r²SCAN run on rhombohedral Al₄C₃ in No. 166 finished: Frohlich constant for electrons = 0.615, binding energy of the electron polaron = 54 meV, e⁻ polaron eff. mass = 0.40 m0, Fröhlich α (holes) = 1.25, E_bind of the hole polaron = 110 meV, polaronic hole mass = 2.5 m0
r²SCAN run on ordered AgSn₀.₅Ge₀.₅S₂ in No. 31 finished: Frohlich constant for electrons = 1.16, binding energy of the electron polaron = 31 meV, e⁻ polaron eff. mass = 0.85 m0, mean LO phonon frequency ωLO = 27 meV
r²SCAN run on YS₂ in No. 12 finished: Frohlich constant for electrons = 1.01, binding energy of the electron polaron = 39 meV, e⁻ polaron eff. mass = 0.55 m0, Fröhlich α (holes) = 1.50, E_bind of the hole polaron = 59 meV, polaronic hole mass = 1.4 m0
r²SCAN run on SrZrGe₂O₇ in No. 5 finished: Frohlich constant for electrons = 2.38, binding energy of the electron polaron = 147 meV, e⁻ polaron eff. mass = 0.80 m0, Fröhlich α (holes) = 5.97, mean LO phonon frequency ωLO = 60 meV
r²SCAN run on Ag2S2O7 in P-1 finished: Frohlich constant for electrons = 3.42, binding energy of the electron polaron = 119 meV, e⁻ polaron eff. mass = 1.1 m0, Fröhlich α (holes) = 11.8, mean LO phonon frequency ωLO = 33 meV
r²SCAN run on Ca₂ZnAsN in No. 11 finished: Frohlich constant for electrons = 1.22, binding energy of the electron polaron = 51 meV, e⁻ polaron eff. mass = 1.1 m0, Fröhlich α (holes) = 0.830, E_bind of the hole polaron = 34 meV, polaronic hole mass = 0.32 m0
r²SCAN run on BiAuO₃ in No. 57 finished: Frohlich constant for electrons = 2.25, binding energy of the electron polaron = 79 meV, e⁻ polaron eff. mass = 1.4 m0, Fröhlich α (holes) = 2.31, E_bind of the hole polaron = 81 meV, polaronic hole mass = 1.5 m0
r2SCAN+rVV10 and r2SCAN run on Sr₄Bi₂O in No. 107 finished: Frohlich constant for electrons = 1.10, binding energy of the electron polaron = 22 meV, e⁻ polaron eff. mass = 0.28 m0, Fröhlich α (holes) = 1.33, E_bind of the hole polaron = 27 meV, polaronic hole mass = 0.46 m0
r2SCAN+rVV10 and r2SCAN run on Sr2CaAs2 in Ibam finished: Frohlich constant for electrons = 1.09, binding energy of the electron polaron = 21 meV, e⁻ polaron eff. mass = 0.26 m0, Fröhlich α (holes) = 1.81, E_bind of the hole polaron = 35 meV, polaronic hole mass = 0.82 m0
r²SCAN run on Pb₂NdAl₃O₈ in No. 224 finished: Frohlich constant for electrons = 3.50, binding energy of the electron polaron = 159 meV, Fröhlich α (holes) = 6.32, mean LO phonon frequency ωLO = 43 meV
r2SCAN+rVV10 and r2SCAN run on Ag₃CuIn₄Te₈ in No. 81 finished: Frohlich constant for electrons = 0.111, binding energy of the electron polaron = 2.2 meV, e⁻ polaron eff. mass = 0.058 m0, Fröhlich α (holes) = 0.276, E_bind of the hole polaron = 5.6 meV, mean LO phonon frequency ωLO = 20 meV
r²SCAN run on BaGa₂SiS₆ in No. 1 finished: Frohlich constant for electrons = 2.12, binding energy of the electron polaron = 50 meV, e⁻ polaron eff. mass = 0.74 m0, mean LO phonon frequency ωLO = 23 meV
r²SCAN run on ZnTa2O6 in P321 finished: Frohlich constant for electrons = 3.74, binding energy of the electron polaron = 318 meV, Fröhlich α (holes) = 3.19, E_bind of the hole polaron = 269 meV
r2SCAN+rVV10 and r2SCAN run on ordered Ga₀.₅Al₀.₅Sb in No. 122 finished: Frohlich constant for electrons = 0.070, binding energy of the electron polaron = 2.2 meV, Fröhlich α (holes) = 0.092, E_bind of the hole polaron = 3.0 meV, mean LO phonon frequency ωLO = 32 meV
r²SCAN run on HgBeS₂ in No. 31 finished: Frohlich constant for electrons = 0.856, binding energy of the electron polaron = 26 meV, e⁻ polaron eff. mass = 0.28 m0, Fröhlich α (holes) = 1.85, E_bind of the hole polaron = 59 meV, polaronic hole mass = 1.6 m0
r²SCAN run on In2O(PO4) in P-1 finished: Frohlich constant for electrons = 2.57, binding energy of the electron polaron = 143 meV, e⁻ polaron eff. mass = 1.2 m0, Fröhlich α (holes) = 5.04, E_bind of the hole polaron = 292 meV, polaronic hole mass = 13 m0
r²SCAN run on MgPt(BO₃)₂ in No. 148 finished: Frohlich constant for electrons = 2.39, binding energy of the electron polaron = 208 meV, Fröhlich α (holes) = 2.05, E_bind of the hole polaron = 184 meV, polaronic hole mass = 3.8 m0, mean LO phonon frequency ωLO = 86 meV
r2SCAN+rVV10 and r2SCAN run on HfTeSe₄ in No. 12 finished: Frohlich constant for electrons = 0.563, binding energy of the electron polaron = 12 meV, e⁻ polaron eff. mass = 0.17 m0, Fröhlich α (holes) = 0.652, E_bind of the hole polaron = 13 meV, polaronic hole mass = 0.22 m0
r²SCAN run on V2O5 in Pbam finished: Frohlich constant for electrons = 2.89, binding energy of the electron polaron = 191 meV, e⁻ polaron eff. mass = 2.2 m0, mean LO phonon frequency ωLO = 66 meV
r²SCAN run on ZnS in P3m1 finished: Frohlich constant for electrons = 0.529, binding energy of the electron polaron = 23 meV, e⁻ polaron eff. mass = 0.21 m0
r2SCAN+rVV10 and r2SCAN run on Cs₂HgPdCl₆ in No. 139 finished: Frohlich constant for electrons = 2.89, binding energy of the electron polaron = 47 meV, Fröhlich α (holes) = 3.09, E_bind of the hole polaron = 50 meV, mean LO phonon frequency ωLO = 15 meV
r2SCAN+rVV10 and r2SCAN run on příbramite (CuSbSe₂) in No. 62 finished: Frohlich constant for electrons = 0.603, binding energy of the electron polaron = 9.0 meV, e⁻ polaron eff. mass = 0.53 m0, Fröhlich α (holes) = 1.04, E_bind of the hole polaron = 16 meV, polaronic hole mass = 1.5 m0
r2SCAN+rVV10 and r2SCAN run on SnI₂O₆F₂ in No. 4 finished: Frohlich constant for electrons = 3.56, binding energy of the electron polaron = 190 meV, Fröhlich α (holes) = 7.51, mean LO phonon frequency ωLO = 52 meV
r²SCAN run on double perovskite Sr₂InSbO₆ finished: Frohlich constant for electrons = 1.80, binding energy of the electron polaron = 108 meV, e⁻ polaron eff. mass = 0.53 m0, Fröhlich α (holes) = 4.43, E_bind of the hole polaron = 278 meV, polaronic hole mass = 7.0 m0